When SrAt3 in P21/m is calculated with r2SCAN+rVV10, the calculated band gap in the presence of spin-orbit coupling is 0.00 eV.
We ran HSE06+D3 on C₁₃H₁₀N₄Te₅ in C2 ((010) in-plane biaxial strain of +0.75%) and found that its maximum distance from C to its first-shell neighbors is 1.419 Å.
We ran GGA-PBEsol on Ti3WPt2 in P4/mmm (remark: without LO-TO splitting) and found that its highest optical phonon frequency at Γ is 298 cm⁻¹.
When Ga₆As₃P₂Sb in Cm (uniaxial strain ε = +1% along [001]) is calculated with LC-ωPBE, the calculated direct band gap is 5.262 eV and the 50th-percentile optical transition energy is 8.595 eV.
We ran r²SCAN on the (101̄0) surface of PdY₂As₂ in P6₃mc (7.4 Å thick film) (remark: doubtful) and found that its DOS within ~0.2 eV of E_F is 0.366 states/eV per atom.
We ran GGA-PBEsol on Ni8Sb2P in C2/m (remark: doubtful: it relaxed to a cell whose proportions differ from the given one's by over 8%) and found that its compression modulus is 183 GPa.
When ZnNiY₄ in F4̄3m is calculated with r²SCAN, the Re ε_r at 633 nm wavelength is 0.81 and the imaginary part of the dielectric function at 633 nm is 22.
We ran r2SCAN + spin-orbit coupling on Sn₂Pd₂NbY in Pmn2₁ (remark: The undoped crystal's own electrons and holes change the coefficient by 10 μV/K or more up to 10¹⁹ per cm³ at 600 K and up to 10²⁰ at 900 K, and the second set's often at heavier doping and lower temperature too. Those values, of which some even have their sign reversed, hang on the gap, and on giving electrons and holes the same relaxation time. HSE06 gives these bands a gap of 0.54 eV) and found that its intrinsic electrical conductivity in the c direction divided by the relaxation time at room temperature is 0.00079 ×10¹⁸ per Ω m s, its intrinsic electrical conductivity in the c direction divided by the relaxation time at 600 K is 0.15 ×10¹⁸ per Ω m s and its intrinsic electrical conductivity in the c direction divided by the relaxation time at 900 K is 1.2 ×10¹⁸ per Ω m s.
When TiNaKF₆ in P312 is calculated with r²SCAN, the volume is 16.4 Å³/atom.
We ran HSE on B2 GaCo (under 20 GPa pressure) and found that its calculated bandgap energy is 0.00 eV.
We ran r2SCAN+rVV10 on CdCa₃Se₄ in P4/mmm and found that its volume is 25.0 Å³/atom.
When lanthanum oxysulfate in C2/c is calculated with r²SCAN, the K/G is 2.69, the longitudinal wave velocity is 5.53 km/s, the sound velocity v_T (shear mode) is 2.76 km/s, the Debye sound velocity v_D is 3.09 km/s, the Debye temperature θ_D is 384 K and the κ_ph,min is 1.1 W m-1 K-1. In the lab, it shows a Debye temperature of 360 K (powder, calorimetric, common value for Y, La, Eu compounds, ±50 K).